Sc3Ni6Ge2 (No. 229) was studied in r2SCAN, where its unit cell volume (Z = 4) equals 615.6 Å³.
Mo2Co (No. 225) was studied in PBEsol, where its unit-cell volume (12 atoms) equals 181.7 Å³.
Within PBE+U, SrNiMn3O8 (No. 166) is found to have a unit cell volume (hexagonal axes, Z = 3) of 538.6 Å³.
TiAlN (No. 119) was studied in PBE, where its unit cell volume (12 atoms) equals 144.1 Å³ and its volume per atom equals 12.01 Å³.
quaternary Heusler VFeCoSi was studied in r2SCAN, where its unit cell volume equals 176.8 Å³ and its number of formula units Z equals 4.
BaCuPTe4 (No. 82) was studied in SevenNet-l3i5 (machine-learned potential), where its cell volume equals 500.9 Å³, its number of atoms in the cell equals 14 and its volume per atom equals 35.78 Å³.
Within PBE+U, CsCo3F10 (Pma2) is found to have a volume of the conventional unit cell of 376.6 Å³, a number of formula units Z of 2 and a volume per atom of 13.45 Å³.
Within r2SCAN+rVV10, gray As is found to have a volume of the conventional unit cell (hexagonal axes) of 131.0 Å³, a number of atoms in the cell of 6 and a volume per atom of 21.83 Å³.
Within PBEsol, LiZr3P4 (No. 139) is found to have a unit cell volume of 285.1 Å³ and a number of atoms in the cell of 16.
Li16Tl15MgZn16S32 (P1) was studied in r2SCANh, where its conventional cell volume (80 atoms) equals 1681 Å³.
MgSeO4 (No. 63) was studied in PBEsol, where its unit cell volume (24 atoms) equals 292.4 Å³.
Within r2SCAN, Ca3HgO4 (No. 59) is found to have a conventional cell volume (16 atoms) of 262.7 Å³.